First-principles data

With hybrid DFT (HSE06), we obtain for ScSbSe3 [R3m] a computed VBM–CBM gap of 1.11 eV.
With hybrid DFT (HSE06), we obtain for Ba2ZnWO6 [Fm-3m] a computed VBM–CBM gap of 4.58 eV.
Calculations on monoclinic Cu2HgSnTe3S [Cm, no. 8] with r2SCAN+rVV10 yield a computed VBM–CBM gap of 0.00 eV.
With hybrid DFT (HSE06), we obtain for the monoclinic Ta<sub>5</sub>Cu (110) surface [C2/m] (film thickness 12.8 Å) a computed VBM–CBM gap of 0.00 eV.
Calculations on hexagonal Ni<sub>3</sub>In<sub>2</sub>Ag [P6/mmm] with r2SCAN+SOC yield a computed VBM–CBM gap of 0.00 eV.
With hybrid DFT (HSE06), we obtain for triclinic Ba<sub>8</sub>Sr<sub>3</sub>CaW<sub>4</sub>O<sub>24</sub> [P-1] a computed VBM–CBM gap of 4.36 eV.
Calculations on TaRe2B [Cmcm] with DFT (r2SCAN) yield a computed VBM–CBM gap of 0.00 eV.
With hybrid DFT (HSE06), we obtain for tetragonal Cd<sub>2</sub>TeSe [P-4m2] a computed VBM–CBM gap of 1.35 eV.
With HSE06 with spin-orbit coupling, we obtain for BeSnSb2 [I-42d] a computed VBM–CBM gap of 0.28 eV.
Calculations on Dy5Mn2O12 [C2/m] with r2SCAN+U (remark: 4f levels left out) yield a computed VBM–CBM gap of 0.00 eV.
With DFT (PBEsol), we obtain for hexagonal Nb<sub>4</sub>VN<sub>6</sub> [P-6c2] a computed VBM–CBM gap of 0.00 eV.
Calculations on Cr2FeGaN [P4/mmm] (+1.2% biaxial strain in the (001) plane) with hybrid DFT (HSE06) yield a computed VBM–CBM gap of 0.00 eV.
With hybrid DFT (HSE06), we obtain for tetragonal FrNaPo [P4/nmm] a computed VBM–CBM gap of 1.75 eV.
Calculations on monoclinic Li<sub>2</sub>MgCdHfO<sub>5</sub> [C2] with DFT (r2SCAN) yield a computed VBM–CBM gap of 3.99 eV.
Calculations on Mg2YSi2 [P4/mmm] (-0.8% biaxial strain in the (001) plane) with HSEsol yield a computed VBM–CBM gap of 0.00 eV.
As measured, V2O5 (Pmmn) has a band gap of 2.23 eV. Calculations on α-V<sub>2</sub>O<sub>5</sub> [Pmmn] with DFT (PBE) yield a computed VBM–CBM gap of 2.06 eV.
Calculations on triclinic C<sub>34</sub>H<sub>28</sub>Cl<sub>4</sub>Cu<sub>2</sub>N<sub>2</sub>O<sub>8</sub> [P-1] with hybrid DFT (HSE06) yield a computed VBM–CBM gap of 4.01 eV.
With r2SCAN+rVV10, we obtain for monoclinic Rb<sub>2</sub>Hg<sub>2</sub>PdBr<sub>2</sub>Cl<sub>6</sub> [C2/m] a computed VBM–CBM gap of 1.99 eV.
With hybrid DFT (HSE06), we obtain for monoclinic MgHg<sub>2</sub>S<sub>3</sub> [Cc] (-1.2% axial strain in the [010] direction) a computed VBM–CBM gap of 1.66 eV.
With mBEEF, we obtain for SrMgC2O6 [R-3] a computed VBM–CBM gap of 5.78 eV.
Calculations on tetragonal HfNbPd [P4/nmm] with DFT (r2SCAN) yield a computed VBM–CBM gap of 0.00 eV.
Calculations on rhombohedral Hg<sub>2</sub>SeTe [R3m] ((11-20) in-plane biaxial strain of +3%) with r2SCAN+D4+SOC yield a computed VBM–CBM gap of 0.00 eV.
In the lab, unstrained CdGa2S2Se2 (phase not stated) shows a band gap of 2.67 eV (300 K, direct, absorption). Calculations on triclinic CdGa<sub>2</sub>S<sub>2</sub>Se<sub>2</sub> [P1] (fixed MnGa<sub>2</sub>S<sub>2</sub>Se<sub>2</sub> cell) with evGW0@r2SCAN yield a computed VBM–CBM gap of 3.23 eV.
With hybrid DFT (HSE06), we obtain for Na2Hg(HF2)F4 [Pnnm] a computed VBM–CBM gap of 2.27 eV.
With hybrid DFT (HSE06), we obtain for triclinic Ac<sub>2</sub>MnNpO<sub>8</sub> [P-1] a computed VBM–CBM gap of 2.41 eV.
Calculations on YAuO2 [R-3m] with hybrid DFT (HSE06) yield a computed VBM–CBM gap of 3.60 eV.
With hybrid DFT (HSE06), we obtain for monoclinic InGa<sub>2</sub>AlO<sub>6</sub> [C2/c] a computed VBM–CBM gap of 3.84 eV.
With DFT (PBEsol), we obtain for orthorhombic RuCo<sub>4</sub>Cu<sub>3</sub> [Pmmm] a computed VBM–CBM gap of 0.00 eV.
Calculations on the tetragonal BaPt<sub>2</sub>As<sub>2</sub> (100) surface [I4/mmm] (film thickness 8.9 Å) with DFT (PBEsol) yield a computed VBM–CBM gap of 0.00 eV.
Calculations on ScAl6GaN8 [P3m1] with MN15-L yield a computed VBM–CBM gap of 3.16 eV.
Calculations on orthorhombic PbZn<sub>2</sub>O<sub>3</sub> [Immm] with DD-RSH-CAM+SOC yield a computed VBM–CBM gap of 3.01 eV.
With hybrid DFT (HSE06), we obtain for Ag3PuBr7 [Cm] a computed VBM–CBM gap of 1.11 eV.